DFT results

[PBEsol] Sn [Cmcm, #63], -3% biaxial strain in the (001) plane: density of states within about 0.4 eV of the Fermi level = 0.118 states/eV per atom, energy relative to the unstrained cell = 17.47 meV/atom, mean in-plane stress, positive in tension = -2.535 GPa
[LDA] Ag2Cu5Ni [Pmmm, #47], neutral nickel-site vacancy (V_{Ni}), 32-atom cell: density of states within about 0.4 eV of the Fermi level = 0.413 states/eV per atom
[r²SCAN+D3(BJ)-ATM] Cu2InRh [Cmmm, #65]: density of states within about 0.4 eV of the Fermi level = 0.270 states/eV per atom
[HISS] PdPt3Sc4Zn2 [Cm, #8]: density of states within about 0.4 eV of the Fermi level = 0.431 states/eV per atom, energy of mixing from Sc2Pd2Zn and Sc2Pt2Zn in the Immm structure = -5.788 meV/atom
[PBEsol] Sb5Se8 [F-43m]: density of states within about 0.4 eV of the Fermi level = 0.254 states/eV per atom, shear modulus (Hill average) = 3.99 GPa, Young's modulus (Hill average) = 11.48 GPa, elastic constant C11 = 37.77 GPa, elastic constant C12 = 27.66 GPa, elastic constant C44 = 3.40 GPa
[r2SCAN] 211 MAX phase AlCTa2, substitutional hafnium on the tantalum site (Hf_{Ta}), 1 in 16: density of states within about 0.4 eV of the Fermi level = 0.284 states/eV per atom
[PBEsol] AgBaLiY [I4/mmm, #139]: density of states within about 0.4 eV of the Fermi level = 0.974 states/eV per atom, shear modulus (Hill average) = 14.84 GPa, Young's modulus (Hill average) = 38.14 GPa, highest zone-centre vibration of the computed cell = 303.2 cm⁻¹, energy of mixing from BaYAg2 and BaYLi2 in the P4/mmm structure = -24.16 meV/atom, Poisson's ratio (Hill average) = 0.285
[PBEsol] CaPd7Ta8 [Cm, #8], middle pair (remark: doubtful: the average over energy may be far from the value at the Fermi level itself, and can even change the other way): density of states within about 0.4 eV of the Fermi level = 0.753 states/eV per atom